Task: estimate the DFT (r2SCAN) result for Sr2Pt2GaSn3 (Cm).
Answer: Fermi-level density of states 0.36 per eV per atom

Q: What does hybrid DFT (HSE06) give for interstitial In (Inᵢ) diffusion in zinc-blende gallium(III) antimonide (1+ charge state)?
A: The three-dimensional diffusion barrier is 1.49 eV.

Task: estimate the DFT (r2SCAN) result for Ru₅TaSc₄ (No. 123).
Answer: ΔHf -0.62 eV/atom

Q: What does DFT (r2SCAN) give for Pt3Ga (Pm-3m) (on the lattice of Pt3Pb)?
A: The lowest optical phonon frequency at Γ (imaginary shown as negative) is -52.48 cm-1.

Q: What does DFT (r2SCAN) give for TiNa₂Sb₂S₆ (No. 12)?
A: The Ti NQCC (absolute value) is 14.9 MHz, the highest NQR transition frequency for Ti is 3.19 MHz, the principal EFG component Vzz at the Sb site is 3.96 ×10²¹ V/m², the quadrupole asymmetry parameter for antimony is 0.18, the Sb NQCC (absolute value) is 52.0 MHz and the highest NQR transition frequency for Sb is 15.5 MHz.

Q: What does r²SCAN with spin–orbit coupling give for holes in Bi3O2Se3 (I4/mmm) (remark: The undoped crystal's own electrons and holes change the coefficient by 10 μV/K or more up to 10¹⁹ per cm³ at 300 K, up to 10²⁰ at 600 K and up to 10²⁰ at 900 K, and the second set's often at heavier doping and lower temperature too. Those values, of which some even have their sign reversed, hang on the gap, and on giving electrons and holes the same relaxation time. r2SCAN usually makes a gap too narrow)?
A: The absolute Seebeck coefficient S(T = 900 K) at doping level N = 1e+18 cm⁻³ is -106 μV/K, the absolute Seebeck coefficient S(T = 900 K) at doping level N = 1e+19 cm⁻³ is -99 μV/K, the absolute Seebeck coefficient S(T = 900 K) at doping level N = 1e+20 cm⁻³ is 5 μV/K and the absolute Seebeck coefficient S(T = 900 K) at doping level N = 1e+21 cm⁻³ is 133 μV/K.

Task: estimate the DFT (r2SCAN) result for Ca₁₀Ge₆F (No. 121).
Answer: average partial charge on calcium by Bader partitioning 1.35 e, average partial charge on germanium by Bader partitioning -2.09 e and average partial charge on fluorine by Bader partitioning -0.92 e

Task: estimate the DFT (r2SCAN) result for CoLu₂Ge₂ (No. 12).
Answer: density 10.03 g/cm³, formation energy with respect to competing phases 12 meV atom⁻¹, cohesive energy 4.96 eV/atom and density of states at the Fermi energy 0.47 per eV per atom

Task: estimate the DFT (r2SCAN) result for Ni₂Cu₂Co (No. 107).
Answer: DOS near EF (about ±0.2 eV) 0.818 states/eV per atom, spin polarization P close to the Fermi level -52.13 % and maximum local spin moment 1.921 μB

Q: What does DFT-PBEsol give for a neutral O interstitial in MgIrCu2 (P4/mmm) (32-atom cell, from the pure elements)?
A: The ΔEf is -0.49 eV.

Task: estimate the r²SCAN+rVV10 result for a-In–Sn–Ga–Zn–O (12.2 at.% In, 10.6 at.% Sn, 9.1 at.% Ga, 7.5 at.% Zn and 60.6 at.% O) (remark: a learned potential made the glass).
Answer: k_min(300 K) in the Cahill-Pohl model 0.95 W/m-K, glass-limit thermal conductivity from Cahill's formula for T ≫ ΘD 1.1 W/m-K, longitudinal speed of sound 5.12 km s⁻¹ and S-wave velocity 2.59 km s⁻¹

Task: estimate the r²SCAN with spin–orbit coupling result for holes in AlAuS₂ (No. 194).
Answer: absolute Seebeck coefficient S(T = 300 K) at doping level N = 1e+18 cm⁻³ 636 μV/K, absolute Seebeck coefficient S(T = 300 K) at doping level N = 1e+19 cm⁻³ 438 μV/K, absolute Seebeck coefficient S(T = 300 K) at doping level N = 1e+20 cm⁻³ 245 μV/K and absolute Seebeck coefficient S(T = 300 K) at doping level N = 1e+21 cm⁻³ 100 μV/K

Q: What does r²SCAN+D3(BJ)-ATM give for the (101̄1) face of ilmenite zinc tin trioxide (8.7 Å thick)?
A: The CBM depth below vacuum is 5.21 eV.

Q: What does DFT (r2SCAN) give for Ga₃PtBa (No. 107)?
A: The product of resistivity and electron mean free path along the least favourable axis is 22.4 ×10⁻¹⁶ Ω m².

Q: What does DFT (r2SCAN) give for Np₂NiBaS₄ (No. 63)?
A: The total magnetic moment per atom is 1.00 μB/atom.

Task: estimate the DFT (r2SCAN) result for AuV₂Ge (No. 119).
Answer: density 10.04 g/cm³, formation energy with respect to competing phases 255 meV atom⁻¹, cohesive energy 4.23 eV/atom and density of states at the Fermi energy 0.80 per eV per atom

Q: What does GW (G0W0 from HSE06) give for HgCuAgSiSe₄ (No. 82)?
A: The quasiparticle renormalization factor Z at the VBM is 0.75 and the Z(CBM) is 0.79.

Q: What does DFT (r2SCAN) give for Ruddlesden–Popper Ti₃Gd₂Na₂O₁₀?
A: The average on-site plus induced spin moment μs per Gd is 7 μB.

Q: What does r²SCAN+rVV10 give for Zr₄HfSe₁₀ (No. 164) (under uniaxial strain of +1% in the [112̄0] direction)?
A: The mean atomic volume is 25.7 Å^3/atom.

Q: What does HSE06 with spin–orbit coupling give for holes in CdAlAsSe (R3m)?
A: The absolute Seebeck coefficient S(T = 600 K) at doping level N = 1e+18 cm⁻³ is 558 μV/K, the absolute Seebeck coefficient S(T = 600 K) at doping level N = 1e+19 cm⁻³ is 365 μV/K, the absolute Seebeck coefficient S(T = 600 K) at doping level N = 1e+20 cm⁻³ is 201 μV/K and the absolute Seebeck coefficient S(T = 600 K) at doping level N = 1e+21 cm⁻³ is 84 μV/K.

Task: estimate the r²SCAN with spin–orbit coupling result for CuMgYP₂ (No. 156) (remark: The undoped crystal's own electrons and holes change the coefficient by 10 μV/K or more up to 10¹⁹ per cm³ at 600 K and up to 10¹⁹ at 900 K, and the second set's often at heavier doping and lower temperature too. Those values hang on the gap, and on giving electrons and holes the same relaxation time. r2SCAN usually makes a gap too narrow. HSE06 gives these bands a gap of 0.77 eV).
Answer: ratio of a-axis electrical conductivity to relaxation time at 300 K without doping 0.0020 ×10¹⁸ per Ω m s, ratio of a-axis electrical conductivity to relaxation time at 600 K without doping 0.24 ×10¹⁸ per Ω m s, ratio of a-axis electrical conductivity to relaxation time at 900 K without doping 1.5 ×10¹⁸ per Ω m s, intrinsic c-axis conductivity normalised by the relaxation time τ at 300 K 0.0011 ×10¹⁸ per Ω m s, intrinsic c-axis conductivity normalised by the relaxation time τ at 600 K 0.12 ×10¹⁸ per Ω m s and intrinsic c-axis conductivity normalised by the relaxation time τ at 900 K 0.69 ×10¹⁸ per Ω m s

Task: estimate the DFT (r2SCAN) result for Be₂TeSe (No. 115) (T = 600 K).
Answer: phonon thermal conductivity 21 W/m-K, κ_lat without phonon-isotope scattering 24 W/m-K, lattice thermal conductivity at a grain size of 100 nm 12 W/m-K, lattice thermal diffusivity 11 mm²/s, CV per unit volume 1.97 MJ/(m³ K) and heat-capacity-weighted anharmonic phonon linewidth as a percentage of frequency 1.0

Task: estimate the r²SCAN+rVV10 result for TlBrF (No. 6).
Answer: minimum interatomic separation between neighbouring layers 3.28 Å

Task: estimate the DFT (r2SCAN) result for ZrHf₆Sc₂ (No. 12).
Answer: ΔHf 0.03 eV/atom